First-principles data

Calculations on S1 Se1 Sn4 Te2 (space group R3m, rhombohedral) with BLYP yield a conventional cell volume (hexagonal axes) of 821.2 Å³ and a number of atoms in the cell of 24.

Calculations on Ag5 In1 (space group P-62m, hexagonal) with optB88-vdW yield a conventional cell volume of 110.1 Å³ and a number of atoms in the cell of 6.

Calculations on CaC2-type strontium acetylide with HSE06 yield a volume of the unit cell of 114.7 Å³, a number of formula units Z of 2 and a volume per atom of 19.11 Å³.

Calculations on Ba3 In1 O1 (space group Pm-3m, cubic) with SCAN yield a conventional cell volume (Z = 1) of 165.0 Å³.

Calculations on Ag3Pd3IrO8 (space group C2/m) with r2SCAN yield a volume of the conventional unit cell (30 atoms) of 411.9 Å³.

With PET-MAD-S 1.6 (machine-learned potential), we obtain for Ti15In6Bi2As (space group Fmmm) a cell volume of 1766 Å³, a number of atoms in the cell of 96 and a volume per atom of 18.39 Å³.

With r2SCAN, we obtain for C5 Ga1 Hf4 Ta2 (space group P6_3/mmc, hexagonal) a unit cell volume of 314.2 Å³, a number of atoms in the cell of 24 and a volume per atom of 13.09 Å³.

Calculations on RbAlPH (space group P63mc) with B3LYP+SOC yield a unit-cell volume of 179.7 Å³ and a number of formula units Z of 2.

Calculations on Al1 Ga2 Ni3 (space group P-6m2, hexagonal) with r2SCAN yield a unit cell volume (6 atoms) of 82.92 Å³.

Calculations on Sb (space group Pm-3m) with PBE yield a volume of the unit cell (1 atom) of 29.98 Å³.

With PBEsol, we obtain for Co6 Nb1 W1 (space group P-6m2, hexagonal) (remark: doubtful) a conventional cell volume (8 atoms) of 90.31 Å³.

Calculations on Hf1 S1 Te2 (space group P2_1/m, monoclinic) with rVV10 yield a unit cell volume of 211.2 Å³ and a number of formula units Z of 2.

With rVV10, we obtain for Se4 Ta1 Te4 W3 (space group Pmm2, orthorhombic) a conventional cell volume (12 atoms) of 294.3 Å³.

With PBEsol, we obtain for Ta1 Zr1 (space group P-3m1, trigonal) a unit cell volume of 79.43 Å³ and a number of atoms in the cell of 4.

With r2SCAN, we obtain for Ga3 Pd4 Sm2 (space group C2/m, monoclinic) a unit cell volume (18 atoms) of 341.5 Å³.

With PBEsol, we obtain for Ti3N2 (space group R-3c) a volume of the unit cell (hexagonal axes, 30 atoms) of 328.5 Å³ and a volume per atom of 10.95 Å³.

Calculations on Ag4 Sc5 Tl1 (space group P4/mmm, tetragonal) with OFR2 yield a conventional cell volume of 201.0 Å³ and a number of atoms in the cell of 10.

Calculations on silicon(IV) oxide (space group P2_1, monoclinic) with r2SCAN yield a cell volume (18 atoms) of 292.7 Å³.

With PBEsol, we obtain for Ca1 In3 (space group Pm-3m, cubic) a volume of the unit cell of 99.63 Å³ and a number of atoms in the cell of 4.

With r2SCAN+D3(BJ), we obtain for TiTa2V3N6 (space group P3m1) a cell volume (Z = 1) of 112.9 Å³.

Calculations on As1 Hf4 Ir1 (space group P4/mcc, tetragonal) with PET-OMat-S (machine-learned potential) yield a cell volume V of 236.7 Å³ and a number of atoms in the cell of 12.

With HSE06, we obtain for Ta7NbC4 (space group Pm) a volume of the conventional unit cell of 164.7 Å³ and a number of formula units Z of 1.

Calculations on Pt1 Si4 Ti3 (space group Pm, monoclinic) with PBE yield a unit cell volume of 120.4 Å³, a number of atoms in the cell of 8 and a volume per atom of 15.05 Å³.

With r2SCAN, we obtain for Cd3ZnSe4 (space group R3m) a conventional cell volume (hexagonal axes) of 654.5 Å³ and a number of formula units Z of 3.